{"formula": "LaScS4", "sg": "P21", "xc": "r2SCAN+rVV10", "magnetic moment [μB/formula unit]": 0.00}
{"formula": "tetragonal Mg6AsPN2", "sg": "I-42m, #121", "xc": "r2SCAN+rVV10", "net magnetic moment [μB/formula unit]": 0.00}
{"formula": "Ca3Mn2W2O12", "sg": "P1", "xc": "r2SCAN+U", "magnetic moment [μB per formula unit]": 0.00}
{"formula": "alpha-CaAlF5", "xc": "DFT-r2SCAN", "total spin moment per formula unit [μB]": 0.00}
{"formula": "monoclinic Cu2HgGeSe2S2", "sg": "C2, #5", "xc": "DFT-HSE06", "magnetic moment per formula unit [μB]": 0.00}
{"formula": "Mg2Ni6BC", "sg": "Fm-3m", "xc": "DFT-r2SCAN", "net moment [μB per formula unit]": 1.25}
{"formula": "tetragonal ZrSn3O8", "sg": "P-42_1m, #113", "xc": "DFT-r2SCAN", "magnetic moment per formula unit [μB]": 0.00}
{"formula": "monoclinic Na5AgSb2S6", "sg": "Pm, #6", "xc": "DFT-HSE06", "net magnetic moment [μB/formula unit]": 0.00}
{"formula": "cubic Pb15BiSe16", "sg": "Im-3m, #229", "xc": "r2SCAN+rVV10", "total magnetic moment [μB/formula unit]": 0.00}
{"formula": "rhombohedral LiCrBr3", "sg": "R3c, #161", "xc": "r2SCAN+rVV10", "total magnetic moment [μB per formula unit]": 4.0}
{"formula": "monoclinic K2Ti6O12Se", "sg": "C2/m, #12", "xc": "r2SCAN+rVV10", "magnetic moment [μB/formula unit]": 0.00}
{"formula": "cubic TiTaCu3As4", "sg": "P-43m, #215", "xc": "DFT-r2SCAN", "total spin moment [μB/formula unit]": 0.00}
{"formula": "monoclinic PdSiSe3", "sg": "C2/m, #12", "xc": "r2SCAN+rVV10", "total spin moment [μB/formula unit]": 0.00}
{"formula": "rhombohedral Cs4SrNi3F12", "sg": "R-3m, #166", "xc": "PBE+U", "remark": "another spin order may be lower", "total magnetic moment [μB per formula unit]": 6.0}
{"formula": "monoclinic Re2Co2BeSi", "sg": "C2/m, #12", "xc": "DFT-r2SCAN", "total spin moment [μB/formula unit]": 0.00}
{"formula": "tetragonal CeCu2Si2", "sg": "I4/mmm, #139", "xc": "DFT-r2SCAN", "remark": "in its own antiferromagnetic order", "net moment per formula unit [μB]": 0.00}
{"formula": "rhombohedral PH3S", "sg": "R3m, #160", "xc": "r2SCAN+D4", "magnetic moment per formula unit [μB]": 0.00}
{"formula": "hexagonal PuIr3B2", "sg": "P6/mmm, #191", "xc": "DFT-PBEsol", "remark": "other calculations of this phase find no net moment", "net magnetic moment per formula unit [μB]": 5.16}
{"formula": "hexagonal CrCo3", "sg": "P6_3/mmc, #194", "xc": "DFT-r2SCAN", "remark": "doubtful", "total magnetic moment per formula unit [μB]": 1.12}
{"formula": "Sr2NiMoO6", "sg": "Fm-3m", "xc": "RPBE", "remark": "other calculations of this phase find no net moment", "net moment per formula unit [μB]": 2.00}
{"formula": "hexagonal LaSi2", "sg": "P6/mmm, #191", "xc": "DFT-r2SCAN", "magnetic moment per formula unit [μB]": 0.00}
{"formula": "Mg4HgO5", "sg": "R-3m", "xc": "DFT-r2SCAN", "magnetic moment per formula unit [μB]": 0.00}
{"formula": "Gd2ZnFeO6", "sg": "R-3", "xc": "r2SCAN+U", "total spin moment per formula unit [μB]": 18.0}
{"formula": "monoclinic TaNb3N5", "sg": "Cm, #8", "xc": "DFT-PBEsol", "magnetic moment per formula unit [μB]": 0.00}
{"formula": "monoclinic Li3CrV4O8", "sg": "C2/m, #12", "xc": "r2SCAN+U", "total spin moment [μB per formula unit]": 3.00}
{"formula": "Ba2(SO4)2·H2O", "sg": "P21/m", "xc": "DFT-r2SCAN", "net magnetic moment per formula unit [μB]": 0.00}
{"formula": "tetragonal Pd29Se4", "sg": "P-42m, #111", "xc": "DFT-r2SCAN", "remark": "the magnetic order is undecided", "total spin moment [μB per formula unit]": 7.3}
{"formula": "orthorhombic Pb4TiRuO8", "sg": "Cmmm, #65", "xc": "LAK", "remark": "another spin order may be lower", "magnetic moment [μB per formula unit]": 2.00}
{"formula": "rhombohedral HgGaSbTe", "sg": "R3m, #160", "xc": "DFT-HSE06", "net magnetic moment [μB/formula unit]": 0.00}
{"formula": "orthorhombic Ra2Pd2Tl", "sg": "Immm, #71", "xc": "DFT-r2SCAN", "net moment [μB per formula unit]": 0.00}
{"formula": "trigonal NiMnSe2", "sg": "P-3m1, #164", "xc": "DFT-r2SCAN", "total magnetic moment per formula unit [μB]": 3.0}
{"formula": "tetragonal BaIr2Ga2", "sg": "P4/nmm, #129", "xc": "DFT-PBE", "total magnetic moment per formula unit [μB]": 0.00}